DFT results

With r2SCAN+rVV10, we obtain for Pm-3m LuPd(110) on P-3m1 Sb2Te(0001) an ideal work of separation (W_sep) of 1.39 J/m², a shortest interatomic distance across the interface of 2.56 Å and a contact potential difference of -0.85 eV. With HSE03, we obtain for the (100) facet of Zn2MnN3 (Cmc21) (14.1 Å film) (remark: not the ground state) a largest atomic spin magnetic moment of 1.975 μB.